* AgZn2InS4 (I-4): hybrid DFT (HSE06) static dielectric constant κ 8.8
* Ru3Sn2S2 (R-3m): DFT (r2SCAN) maximum ρλ over the transport axes 115 ×10⁻¹⁶ Ω m²
* Ba2Ru7O18 (P-1), interstitial Ag: DFT (r2SCAN) Eb of one added Ag atom -2.82 eV, volume change on inserting one Ag atom 20.0 Å3, change in the cell's net magnetic moment due to a single silver interstitial 1 Bohr magnetons
* K2CdTe2 (Ibam): hybrid DFT (HSE06) theoretical band gap Eg 2.67 eV